{"compound": "InSn3", "space_group": "I4/mmm", "method": "r2SCAN", "energy of formation [eV/atom]": 0.2}
{"compound": "BaSrMgP2", "space_group": "Cmc21", "method": "r2SCAN+rVV10", "energy of formation [eV/atom]": -1.2}
{"compound": "Sc6Ni12IrPt3Si7", "space_group": "R3m", "method": "r2SCAN", "energy of formation [eV/atom]": -0.8}
{"compound": "Sc5S2", "space_group": "C2/c", "method": "r2SCAN", "energy of formation [eV/atom]": -1.1}
{"compound": "Ti-Al compound TiAl2", "space_group": "Pmmn", "method": "PBEsol", "energy of formation [eV/atom]": -0.2}
{"compound": "La-Mg-Sn compound La3Mg4Sn4", "space_group": "Immm", "method": "r2SCAN", "energy of formation [eV/atom]": -0.6}
{"compound": "Ti0.487Zr0.513S2", "space_group": "P-3m1", "system": "random alloy", "method": "r2SCAN+rVV10", "energy of formation [eV/atom]": -1.6}
{"compound": "magnesium zinc telluride (Mg4ZnTe5)", "space_group": "R3m", "method": "PBEsol", "energy of formation [eV/atom]": -0.7}